Calculated properties

## SrAg2Sb2 [P4/nmm], 121Sb Mössbauer spectrum
r2SCAN+rVV10 results
site-averaged isomer shift δIS (rel. to InSb): -0.33 mm/s

## double perovskite TiMgNd2O6
DFT (r2SCAN) results
maximum phonon frequency: 710 cm^-1
DOS-weighted average phonon frequency ωav: 343 cm^-1
Debye temperature from the mean phonon frequency: 659 K
largest phonon band gap: 21 cm^-1
zero-point energy correction: 63.9 meV atom⁻¹
constant-volume specific heat (Cv, 298 K): 0.426 J/(g K)

## Cu3Pd2 [C2/m, monoclinic]
DFT (r2SCAN) results
stiffness coefficient c44: 73.5 GPa
stiffness coefficient c55: 44.8 GPa
stiffness coefficient c66: 77.9 GPa
stiffness coefficient c15: 30.4 GPa
stiffness coefficient c25: -4.2 GPa
stiffness coefficient c35: -21.1 GPa

## CoZnGe2O6 [P-1, triclinic]
r2SCAN+U results
Co NQCC (absolute value): 101 MHz
max. NQR freq. (Co): 21.0 MHz

## WZr3Se4Te4 [P3m1]
rVV10 results
computed band gap Eg: 0.0 eV

## InCo3Y3 [Cmcm, orthorhombic]
DFT (r2SCAN) results
5p-projected electron count per In site in the occupied bands: 2.5
centre of gravity of the occupied In 5p states with respect to the Fermi energy: -2.39 eV

## Pb2AgBrCl4 [C2/m, monoclinic]
r2SCAN+rVV10 results
electron effective mass m*: 0.55 m_0

## TaEuO4 [P2/c, monoclinic], T = 600 K
DFT (r2SCAN) results
cutoff frequency for 50% of the phonon heat transport: 65 cm^-1
cutoff frequency for 90% of the phonon heat transport: 345 cm^-1

## La2Rh3PdP4 [P-4m2]
DFT (r2SCAN) results
average volume of lanthanum atoms by Bader partitioning: 19.7 Å³
average volume of rhodium atoms by Bader partitioning: 16.9 Å³
average volume of palladium atoms by Bader partitioning: 17.1 Å³
average volume of phosphorus atoms by Bader partitioning: 16.3 Å³

## AuSO4 [P-1, triclinic]
r2SCAN+rVV10 results
electric field gradient Vzz at S: -4.93 ×10²¹ V/m²
EFG asymmetry (S): 0.43
S NQCC (absolute value): 8.28 MHz
max. NQR freq. (S): 4.27 MHz

## Sc4Hf2Sn3N3 [C2/c]
DFT (r2SCAN) results
average Bader charge of Sc: 1.55 e
average Bader charge of Hf: 1.59 e
average Bader charge of Sn: -1.09 e
average Bader charge of N: -2.03 e

## ordered Si0.5Ge0.5 [P6_3mc, hexagonal]
GFN1-xTB (tight binding) results
average volume per atom: 23 Å³ per atom

## skutterudite Ru4LaP12
DFT (LDA) results
C33: 328 GPa
C44: 110 GPa
C66: 110 GPa

## alpha-GaAgO2, vacant oxygen site (Vac_O)
DD-RSH-CAM results
remark: further charges may be stable
zero-phonon line energy E_ZPL for capture of a hole by the defect with charge +1: 1.43 eV
dFC (hole capture, initial charge state +1): 0.39 eV
average phonon energy ⟨ħω⟩ for hole trapping at a defect of charge +1: 48 meV
lower-bound Huang-Rhys factor for capture of a hole by the defect with charge +1: 8.3
classical barrier height Eb for nonradiative h⁺ capture at q = +1: 0.68 eV
Eem (radiative h⁺ capture, initial charge +1): 1.04 eV

## Mo2P3 [P-6m2]
DFT (r2SCAN) results
lightness (L*): 71
CIELAB red-green coordinate a*: 2
CIELAB b*: -2
C* value in CIELAB color space: 3

## Cu2SrSiSe4 [I222, orthorhombic]
DFT (r2SCAN) results
remark: has imaginary modes
softest phonon mode frequency (negative if unstable): -46 cm^-1
maximum phonon frequency: 427 cm^-1
ωLO,max at Γ: 424 cm^-1

## CoHf2 [C2/m, monoclinic]
DFT (r2SCAN) results
average volume per atom: 18 Å³ per atom

## RaPo [Fm-3m, cubic]
r2SCAN+rVV10 shifted to the HSE06 gap results
linear absorption coefficient (direct transitions, 589 nm): 0.00 per μm
maximum theoretical PV efficiency for a 0.5-micrometer-thick absorber (direct absorption only): 17.0 %

## Pd2Be [I4/mmm], (101) surface, ending in half a plane of Be over Pd
DFT (r2SCAN) results
specific surface energy: 1.9 J m⁻²

## AlNi [Cmmm]
HISS results
density of states within about 0.4 eV of the Fermi energy: 0.262 states/eV per atom

## theta-Al2O3, hydrogen–magnesium defect pair (H_i–Mg_Al)
DFT (r2SCAN) results
(0/2-) level relative to the valence band maximum: 4.09 eV

## Sn4Ni [Ccce, orthorhombic]
DFT (r2SCAN) results
shear modulus: 27.3 GPa
Young's modulus: 71.2 GPa
Poisson coefficient: 0.30
ρ_calc: 7.76 g/cm^3
K: 58.2 GPa
universal anisotropy: 0.45

## non-crystalline Nb2O5-TiO2 (46 mol% Nb2O5, balance TiO2)
DFT (r2SCAN) results
remark: a learned potential made the glass
static dielectric constant: 26.343

## InGaZnO4 [R3m], +4.5% shear strain between [0001] and [11-20]
hybrid DFT (HSE06) results
computed smallest valence-to-conduction band gap at the same k-point: 2.931 eV
measured: unstrained InGaZnO4 (R-3m): band gap 3.5 eV (single crystal)

## TaTiB4 [P6/mmm, hexagonal]
DFT (r2SCAN) results
ρ_calc: 8.56 g/cm^3
energy above the convex hull of competing phases: 11 meV atom⁻¹
crystal binding energy relative to isolated atoms: 7.14 eV/atom
N(EF): 0.22 per eV per atom

## NaSbN2 [I-42d]
diffusion Monte Carlo on cohesion (with LDA's fixed nodes, against r2SCAN) results
ΔE_coh (DMC − DFT): 0.14 eV/atom

## FrLuS2 [P63/mmc]
r2SCAN+D3(BJ) results
lowest zone-center optical phonon frequency (negative if imaginary): 35.58 cm^-1
mean electronic dielectric constant ε∞: 4.920
mean long-wavelength refractive index: 2.218
linear birefringence (e-ray index minus o-ray index): -0.081

## ZrTi2AuO [P4/mmm]
DFT (r2SCAN) results
magnitude of the spin contribution to the titanium magnetic moment in the presence of SOC: 0.77 Bohr magnetons

## Sr2In2O5 [C2/m], Sr on In's site
r2SCAN with HSE06 band edges results
remark: further charges may be stable
N_unpaired (q = 0): 1
N_unpaired (q = -1): 0.00

## Mn3GeC [R-3m], double counting: fixed, bands: pbesol, kelvin: 600
PBEsol+DMFT at 600 K with a fixed double counting, paramagnetic results
paramagnetic DMFT band gap: 0.0 eV
DMFT mass enhancement 1/Z: 3.02
γ per formula unit (DMFT): 71.4 mJ/(mol K²)
DMFT long-time local moment along one axis in the paramagnetic state, maximum over sites: 1.23 Bohr magnetons
largest instantaneous local magnetic moment along one axis from DMFT: 2.27 Bohr magnetons

## Pd5Ti2 [C2/c, monoclinic]
DFT (r2SCAN) results
computed band gap Eg: 0.0 eV

## V2Ba3Se8 [R-3m, rhombohedral]
r2SCAN with spin–orbit coupling results
remark: The undoped crystal's own electrons and holes change the coefficient by 10 μV/K or more up to 10¹⁸ per cm³ at 900 K, and the second set's often at heavier doping and lower temperature too. Those values hang on the gap, and on giving electrons and holes the same relaxation time. r2SCAN usually makes a gap too narrow. HSE06 gives these bands a gap of 1.50 eV
Seebeck tensor component Saa at 600 K without doping: 680 uV/K
Seebeck tensor component Saa at 900 K without doping: 483 uV/K